DFT results

* Ta3NbW (C2/m): r2SCAN meta-GGA calculated band gap with spin-orbit coupling 0.00 eV